When a silver interstitial in melt-quenched amorphous Si₄N₂O₅ is calculated with HSE (remark: this method failed its lab check in oxides; a learned potential made the glass; HSE06 spreads holes too much in silica), the σ of ε(+1/0) − E_VBM over sites is 0.26 eV, the σ of ε(0/-1) − E_VBM over sites is 0.83 eV and the σ of ε(+1/-1) − E_VBM over sites is 0.48 eV.
When KYGe₂O₆ [C2/c, monoclinic] is calculated with r²SCAN, the per-atom electron population of the occupied Ge(4p) states is 1.0, the occupied Ge 4p band center relative to the valence band maximum is -3.57 eV, the per-atom electron population of the occupied O(2p) states is 5.0 and the occupied O 2p band center relative to the valence band maximum is -1.78 eV.
When a neutral Y vacancy (next to 8 Mg and 6 Y) in Mg2Y3Sc [P4/mmm] (54-atom cell, from the pure elements) is calculated with DFT-LDA (remark: doubtful: it includes the strain energy of another functional's geometry), the formation energy is 1.73 eV.
When Zn₂Sn₃O₈ [P6₃mc, hexagonal] is calculated with r²SCAN, the one-dimensional rms displacement of Zn atoms at 0 K is 0.042 angstrom, the one-dimensional rms displacement of Sn atoms at 0 K is 0.031 angstrom and the one-dimensional rms displacement of O atoms at 0 K is 0.053 angstrom.
When P4/mmm TiAl(110) on I4/mmm Bi2O2Se(103) is calculated with r²SCAN+rVV10, the shortest nearest-neighbor distance across the interface is 1.87 angstrom.
We ran r²SCAN+rVV10 and r²SCAN on InAl2As3 [Cc] and found that its largest longitudinal piezoelectric stress constant is 0.04 C m⁻², its longitudinal piezoelectric d constant maximised over direction is 0.4 pC/N, its largest shear piezoelectric strain coefficient is 0.6 pC/N, its absolute hydrostatic piezoelectric constant dh is 0.0 pC/N, its largest longitudinal piezoelectric voltage constant is 3.7 mV m/N and its highest thickness coupling coefficient k_t² is 0.0 %.
When ordered Ba₀.₅Ca₀.₅Au [P4/mmm, tetragonal] is calculated with LAK, the E_f is -0.84 eV atom⁻¹.
We ran r²SCAN+rVV10 on CsBa₂SnS₄Cl [I4/mcm, tetragonal] and found that its vib. free energy (50 K) is 26 meV/atom, its vib. free energy (100 K) is 21 meV/atom, its vib. free energy (200 K) is -4 meV/atom, its vib. free energy (298 K) is -39 meV/atom, its vib. free energy (600 K) is -191 meV/atom and its vib. free energy (1000 K) is -452 meV/atom.
When KMgH3 [Pm-3m] is calculated with r²SCAN, the compression modulus is 38 GPa.
When Zn₄AlGaO₇ [P6₃/mmc, hexagonal] (+3% (0001) biaxial strain, out-of-plane dimension fixed) is calculated with r²SCAN, the effective mass of electrons is 0.23 mₑ.
When HoIrSi [Pnma] is calculated with r²SCAN, the E_f is -1.18 eV atom⁻¹.
When Na₃In₂GaO₆ [C2/m, monoclinic] (keeping the Ag₃In₂GaO₆ lattice) is calculated with HSE, the theoretical lowest direct bandgap is 2.437 eV.
We ran PET-MAD-S 1.6+D3(BJ) (machine-learned potential) on Na₂LiP [P6₃/mmc, hexagonal] and found that its min. optical phonon freq. at Γ (imag. as negative) is 104.3 cm⁻¹.
When TlNi(SO₄)₂ [C2/m, monoclinic] is calculated with r²SCAN+U, the per-atom electron population of the occupied S(3p) states is 1.2, the centroid of the occupied S 3p PDOS (EF = 0) is -6.25 eV, the per-atom electron population of the occupied O(2p) states is 4.9 and the centroid of the occupied O 2p PDOS (EF = 0) is -3.12 eV.
When K₂AgPuCl₆ [P2₁/c, monoclinic] is calculated with r²SCAN+U, the potassium electric field gradient (Vzz) is -0.72 ×10²¹ V/m², the η of the EFG at K is 0.49, the magnitude of CQ(K) is 1.04 MHz, the highest-frequency K NQR line is 0.543 MHz, the silver electric field gradient (Vzz) is 1.65 ×10²¹ V/m² and the η of the EFG at Ag is 0.50.
When K₂PbCoO₄ [I4̄, tetragonal] is calculated with r²SCAN+U, the electron density-of-states effective mass is 0.23 mₑ, the Nc at 300 K is 2.8e+18 cm⁻³, the energy offset of the next same-spin conduction band is 4.89 eV, the energy distance to the bottom of the conduction band of opposite spin is 0.15 eV, the hole effective mass mp* is 2.4 mₑ and the mdh* is 4.7 mₑ.
When Au vacancy in Au2O(SeO3)2 [Pba2] is calculated with r²SCAN+rVV10 with HSE06 band edges (remark: further charges may be stable), the (+1/-1) transition level above the valence band is 1.30 eV, the (+1/-1) transition level below the conduction band is 1.70 eV, the (-1/-2) double acceptor level above the valence band is 2.37 eV and the (-1/-2) double acceptor level below the conduction band is 0.63 eV.
We ran r²SCAN on the (201̄) Y₂IrGe₂ surface [C2/m, monoclinic] (top layer Y, then YGe) and found that its work function Φ is 2.83 eV.
We ran r²SCAN on NaNiIO₆ [P312, trigonal] and found that its highest lattice vibrational frequency is 729 cm⁻¹, its frequency of the highest longitudinal optical (LO) mode at the Γ point is 729 cm⁻¹, its arithmetic mean of the phonon frequencies is 411 cm⁻¹, its Debye temperature from the first moment of the phonon density of states is 788 K, its max. phononic bandgap width is 106 cm⁻¹ and its ZPE is 76.3 meV/atom.
We ran r²SCAN+rVV10 on ordered LiMg₀.₇₅Zn₂.₂₅InS₅ [P1, triclinic] and found that its average volume per atom is 21.0 Å³/atom.
When Y₂Rh₆BC [Fm3̄m, cubic] is calculated with r²SCAN, the spectral reflectance R(λ) at 450 nm is 58 %, the spectral reflectance R(λ) at 550 nm is 53 %, the spectral reflectance R(λ) at 633 nm is 53 % and the spectral reflectance R(λ) at 650 nm is 53 %.
When CoPtPdNi₅ [P4/mmm, tetragonal] (+1% [110] uniaxial strain) is calculated with PBEsol+DMFT, the highest long-lived on-site d-electron moment in the paramagnetic (PM) phase is 1.577 μ_B and the maximum short-time (τ = 0) d-shell moment is 1.863 μ_B.
When ScPtZn3 [P21/m] is calculated with r²SCAN, the interband ε2 at 3 eV is 14 and the interband ε2 at 5 eV is 9.1.
We ran r²SCAN on the (100) Pt₅SnP surface [P4/mmm, tetragonal] (top layer a half layer of Pt₂Sn, then Pt₃P) and found that its work function Φ is 4.68 eV.
We ran r²SCAN+rVV10 on Ru3GaAs2 [Pnma] and found that its mass density is 9.85 g/cm^3, its formation energy with respect to competing phases is 65 meV/atom, its atomization energy per atom is 5.16 eV atom⁻¹ and its electronic DOS g(EF) is 0.50 per eV per atom.
When Ba₃Sc₂S₆ [I4/mmm, tetragonal] is calculated with r²SCAN+rVV10, the 298 K rms displacement ⟨u_c²⟩^(1/2) of barium atoms is 0.097 angstrom, the square root of the mean-square displacement (MSD) of Ba along an axis normal to c at 298 K is 0.111 angstrom, the 298 K rms displacement ⟨u_c²⟩^(1/2) of scandium atoms is 0.096 angstrom, the square root of the mean-square displacement (MSD) of Sc along an axis normal to c at 298 K is 0.082 angstrom, the 298 K rms displacement ⟨u_c²⟩^(1/2) of sulfur atoms is 0.118 angstrom and the square root of the mean-square displacement (MSD) of S along an axis normal to c at 298 K is 0.116 angstrom.
When oxygen on the sulfur site in calcium zinc oxysulfide (CaZnOS) [P6₃mc, hexagonal] is calculated with HSE, the (0/-2) transition level above the valence band is 3.78 eV and the (0/-2) transition level below the conduction band is 0.26 eV.
When D019 Ti₃In is calculated with r²SCAN, the lightness (L*) is 77, the a* value is 1, the CIELAB b* (+ yellow, − blue) is 0.00 and the C* value in CIELAB color space is 1.
When La₃Sn₂Ga [P3̄m1, trigonal] is calculated with HSE, the min. optical phonon freq. at Γ (imag. as negative) is 47.94 cm⁻¹.
When Co9S8 [Fm-3m] is calculated with r²SCAN+rVV10, the net spin moment is 0.00 μ_B/atom.
When InGa₂ [Cmmm, orthorhombic] is calculated with r²SCAN, the interband ε2 at 0.5 eV is 266, the interband ε2 at 0.75 eV is 97, the interband ε2 at 1 eV is 70, the interband ε2 at 1.25 eV is 57, the interband ε2 at 1.5 eV is 39 and the interband ε2 at 2 eV is 18.
We ran r²SCAN on SrCu₃Ru₄O₁₂ [Im3̄, cubic] and found that its net spin moment is 0.25 μ_B/atom.